* Pd2RhS2 in Ibam, #72: r2SCAN electric field gradient Vzz at Rh 4.50 ×10²¹ V/m², (Vxx − Vyy)/Vzz at the Rh site 0.57, electric field gradient Vzz at S -4.80 ×10²¹ V/m², (Vxx − Vyy)/Vzz at the S site 0.46, size of the S NMR quadrupolar coupling CQ 8.06 MHz, highest ν_NQR(S) 4.17 MHz